formula & symmetry & functional & unit cell volume [Å³] & number of atoms in the cell & volume per atom [Å³] \\
\hline
K2ThSb2 & P-3m1 & DFT (r2SCAN) & 189.9 & 5 & 37.99 \\